Computed values

Formula  Space group  Method  Theoretical lowest direct bandgap [eV]
Ca2Mg(CO3)3  No. 159  HSE06  7.16
Cs3Ac2NpTe6  C2/m  r2SCAN+rVV10  1.50